First-principles data

At the r²SCAN with HSE06 band edges level, the Mg$_5$Ga$_2$–SiGe(001) interface (remark: this method failed its lab check) shows an electron barrier of 0.49 eV and a hole barrier of 0.54 eV.

At the r²SCAN+rVV10 with HSE06 band edges level, ZnSnSb$_2$(100) contacted by Mn$_2$Au(103) (remark: this method failed a lab check: a barrier's change between two metals on one substrate) shows an electron barrier of 0.40 eV and a hole barrier of -0.03 eV.

At the r²SCAN+rVV10 with HSE06 band edges level, monoclinic Al$_2$O$_3$(100) contacted by PtGe(001) (remark: this method failed a lab check: a barrier's change between two metals on one substrate) shows an electron barrier of 2.61 eV and a hole barrier of 4.02 eV.

At the r²SCAN+rVV10 with HSE06 band edges level, monolayer phosphorene on Y(10-10) (remark: the sheet didn't stay whole; this method failed a lab check: a barrier's change between two contacts, against spectra) shows an electron barrier of 0.898 eV and a hole barrier of 0.619 eV.

At the r²SCAN+rVV10 with HSE06 band edges level, P63/mmc PtSb(10-10) on Fm-3m GeTe(100) (remark: this method failed a lab check: a barrier's change between two metals on one substrate) shows an electron barrier of 0.59 eV and a hole barrier of -0.31 eV.

According to r²SCAN with HSE06 band edges, ScPd2Ga on β-Ga2O3(001) (remark: this method failed its lab check) has an electron barrier of -0.03 eV and a hole barrier of 4.22 eV.

According to r²SCAN+rVV10 with HSE06 band edges, B$_2$O$_3$(01$\bar{1}$1) contacted by TaB$_2$(10$\bar{1}$1) (remark: this method failed a lab check: a barrier's change between two metals on one substrate) has an electron barrier of 3.10 eV and a hole barrier of 5.42 eV.

At the r²SCAN with HSE06 band edges level, the V–β-Ga$_2$O$_3$(100) interface (remark: this method failed its lab check) shows an electron barrier of 0.03 eV and a hole barrier of 4.16 eV.

According to r²SCAN+rVV10 with HSE06 band edges, Mg$_2$Si(110) contacted by Pt$_3$Si(10$\bar{1}$) (remark: this method failed a lab check: a barrier's change between two metals on one substrate) has an electron barrier of 0.313 eV and a hole barrier of 0.224 eV.

According to r²SCAN with HSE06 band edges, the HfW$_2$–Ge(001) interface (remark: this method failed its lab check) has an electron barrier of 0.45 eV and a hole barrier of 0.21 eV.

According to r²SCAN with hybrid band edges, the interface between amorphous SnO$_2$ and GaN (remark: a learned potential made the glass; this method failed a lab check: barrier for electrons) has an electron barrier of -1.19 eV.

According to r²SCAN+rVV10 with HSE06 band edges, cubic GaN(110) contacted by SrPd$_2$(110) (remark: this method failed a lab check: a barrier's change between two metals on one substrate) has an electron barrier of 1.03 eV and a hole barrier of 1.97 eV.

At the r²SCAN+rVV10 with HSE06 band edges level, Cu$_3$NbS$_4$(100) contacted by TiGa$_3$(001) (remark: this method failed a lab check: a barrier's change between two metals on one substrate) shows an electron barrier of 0.738 eV and a hole barrier of 1.84 eV.

According to r²SCAN+rVV10 with HSE06 band edges, P4/mmm FePt(101) on R-3c IrF3(11-20) (remark: this method failed a lab check: a barrier's change between two metals on one substrate) has an electron barrier of 2.29 eV and a hole barrier of 0.937 eV.

According to r²SCAN with HSE06 band edges, the Be–β-Ga$_2$O$_3$(001) interface (remark: this method failed its lab check) has an electron barrier of -0.32 eV and a hole barrier of 4.50 eV.

At the DFT-r2SCAN level, N_Si substitutional impurity at the MoSi$_2$(110)∥Si(001) interface (1.12 x 10^14 cm^-2) (remark: another sort of site lies lower; an idealized interface; this method failed its lab check) shows an electron barrier of 0.60 eV and a hole barrier of 0.18 eV.

According to r²SCAN with HSE06 band edges, the MoN–ZnTe(001) interface (remark: this method failed a lab check: a barrier's change between two contacts on one III–V crystal; this method failed a lab check: a barrier's change between two nitrides or other such compounds on Si or Ge) has an electron barrier of 1.30 eV and a hole barrier of 0.660 eV.

At the r²SCAN+rVV10 with HSE06 band edges level, monolayer phosphorene on Sc(10-10) (remark: the sheet didn't stay whole; this method failed a lab check: a barrier's change between two contacts, against spectra) shows an electron barrier of 1.05 eV and a hole barrier of 0.464 eV.

According to r²SCAN+rVV10 with HSE06 band edges, CuInO$_2$(01$\bar{1}$2) contacted by K(110) (remark: this method failed a lab check: a barrier's change between two metals on one substrate) has an electron barrier of 0.13 eV and a hole barrier of 1.56 eV.

According to r²SCAN+rVV10 with HSE06 band edges, P4/mmm MnPd(001) on Pm-3m PbTiO3(100) (remark: this method failed a lab check: a barrier's change between two metals on one substrate) has an electron barrier of 0.209 eV and a hole barrier of 2.50 eV.

At the r²SCAN with HSE06 band edges level, the Ca$_5$Si$_3$–Si(111) interface, with interfacial Te (remark: this method failed its lab check) shows an electron barrier of 0.39 eV and a hole barrier of 0.73 eV.

According to r²SCAN with HSE06 band edges, the RhSn–c-BN(110) interface (remark: this method failed its lab check) has an electron barrier of 2.85 eV and a hole barrier of 2.93 eV.

According to r²SCAN+rVV10 with HSE06 band edges, SrZn$_2$P$_2$(0001) contacted by Gd$_2$BiO$_2$(101) (remark: this method failed a lab check: a barrier's change between two metals on one substrate; 4f levels left out) has an electron barrier of 1.29 eV and a hole barrier of 0.152 eV.

According to r²SCAN+rVV10 with HSE06 band edges, orthorhombic perovskite-structured YAlO$_3$(001) covered by W(110) has an electron barrier of 3.20 eV.

At the r²SCAN with HSE06 band edges level, the Sc$_2$Pt–O-terminated diamond(111) interface (remark: this method failed its lab check) shows an electron barrier of 4.28 eV and a hole barrier of 1.01 eV.

At the r²SCAN+rVV10 with HSE06 band edges level, I-4 Ni3P(110) on P-3m1 Ge2Sb2Te5(0001) (remark: this method failed a lab check: a barrier's change between two metals on one substrate) shows an electron barrier of 0.0878 eV and a hole barrier of 0.245 eV.

At the r²SCAN+rVV10 with HSE06 band edges level, an ErMg(100) (Pm-3m)/Cu2ZnGeS4(001) (I-42m) Schottky contact (remark: this method failed a lab check: a barrier's change between two metals on one substrate; 4f levels left out) shows an electron barrier of 1.13 eV and a hole barrier of 0.535 eV.

At the r²SCAN+rVV10 with HSE06 band edges level, P-6m2 ZrTe(11-20) on R-3m AgInO2(11-20) (remark: this method failed a lab check: a barrier's change between two metals on one substrate) shows an electron barrier of -0.10 eV and a hole barrier of 1.72 eV.

At the r²SCAN+rVV10 with HSE06 band edges level, CaMg$_2$N$_2$(0001) contacted by Pd(111) (remark: this method failed a lab check: a barrier's change between two metals on one substrate) shows an electron barrier of 2.71 eV and a hole barrier of 0.599 eV.

At the r²SCAN+rVV10 with HSE06 band edges level, PdSe(001) contacted by Au(100) (remark: this method failed a lab check: a barrier's change between two metals on one substrate) shows an electron barrier of 0.206 eV and a hole barrier of 0.702 eV.

According to r²SCAN+rVV10 with HSE06 band edges, SrO(100) contacted by Ru(10$\bar{1}$0), fit 2 (remark: this method failed a lab check: a barrier's change between two metals on one substrate) has an electron barrier of 1.92 eV and a hole barrier of 2.85 eV.

At the r²SCAN+rVV10 with HSE06 band edges level, In$_2$O$_3$(100) contacted by In(110) (remark: this method failed a lab check: a barrier's change between two metals on one substrate) shows an electron barrier of -0.33 eV and a hole barrier of 2.93 eV.